{"formula": "AuHfSc2", "sg": "P4/mmm", "xc": "PET-OMat-S (machine-learned potential)", "unit cell volume (Z = 1) [Å³]": 85.70, "volume per atom [Å³]": 21.43}